We ran DFT (LDA) on β1-Ni3Si and found that its volume of the conventional unit cell (Z = 1) is 40.49 Å³.
We ran DFT-r2SCAN on triclinic Pd4In3Sn3 (P-1) and found that its volume of the conventional unit cell (20 atoms) is 409.8 Å³.
We ran DFT-r2SCAN on monoclinic Bi2FeAlO6 (P21) and found that its volume of the conventional unit cell is 255.2 Å³ and its number of formula units Z is 2.
We ran optB88-vdW on orthorhombic PdCu3 (Pmm2) and found that its volume of the conventional unit cell (4 atoms) is 51.52 Å³.
When hexagonal YIr3B2 (P6/mmm) is calculated with PET-OMat-S (machine-learned potential), the volume of the conventional unit cell is 81.35 Å³ and the number of atoms in the cell is 6.
When tetragonal LaZnGe3 (I-4m2) is calculated with DFT-r2SCAN, the volume of the conventional unit cell is 211.9 Å³ and the number of formula units Z is 2.
When rhombohedral La3Ag3As4 (R-3m) is calculated with r2SCAN+rVV10, the volume of the conventional unit cell (hexagonal axes, 30 atoms) is 726.3 Å³.
When MgZn3S4 (P-43m) is calculated with DFT-r2SCAN, the volume of the conventional unit cell is 162.4 Å³, the number of atoms in the cell is 8 and the volume per atom is 20.30 Å³.
When triclinic MoV4 (P-1) is calculated with DFT-PBEsol, the volume of the conventional unit cell is 66.95 Å³, the number of atoms in the cell is 5 and the volume per atom is 13.39 Å³.
We ran DFT-r2SCAN on orthorhombic In3GaP2Sb2 (Amm2) and found that its volume of the conventional unit cell (16 atoms) is 459.9 Å³.
When tetragonal Ca3In2N3 (I4/mmm) is calculated with DFT-r2SCAN, the volume of the conventional unit cell is 282.6 Å³, the number of formula units Z is 2 and the volume per atom is 17.66 Å³.
We ran DFT-r2SCAN on rhombohedral Ru2O3F3 (R-3) and found that its volume of the conventional unit cell (hexagonal axes) is 1200 Å³ and its number of formula units Z is 12.